Calculated properties

Formula  Space group  Method  Remark  Result
RbBiZn2Br8  R-3  r2SCAN+rVV10  -  E above hull 33 meV atom⁻¹; atomization energy per atom 2.65 eV per atom; mass density 4.66 g cm⁻³; formation enthalpy with spin-orbit coupling -1.063 eV per atom
Au3Ni–HfO2 interface  -  r2SCAN with HSE06 band edges  a learned potential made the glass; doubtful  p-SBH 3.192 eV